Computed values

Q: What does r²SCAN give for CaCu2P2 in I4/mmm?
A: The cell volume (10 atoms) is 155.4 Å³.

Q: What does HSE03 give for BaGeAs in #187?
A: The volume of the conventional unit cell (Z = 1) is 87.52 Å³.